We ran r2SCAN+rVV10 on trigonal CaLaN (space group No. 156) and found that its cell volume is 85.44 Å³ and its number of atoms in the cell is 3.